First-principles data

Mg3InTe4 (I-42m); r2SCAN+rVV10; visible transmittance T_vis at a film thickness of 10 nm 71 %; hyperbolic spectral bandwidth Δ(ħω) 0.47 eV; average interband ε₂ between 800 and 2500 nm 0.32